Computed values

Q: What does HSE06 give for the silicon-tungsten pair (Si_Hf–W_Hf) in HZO in Pc (ordered alloy structure)?
A: The association energy (Fermi level at the host's own trapped hole's level, energy released on pairing) is 0.31 eV, the association energy (EF at midgap, energy released on pairing) is 0.70 eV and the association energy (neutral pair from neutral constituents, energy released on pairing) is 0.08 eV.

Q: What does r2SCAN give for ScZrGeTe in R3m?
A: The calculated band gap Eg is 0.0 eV.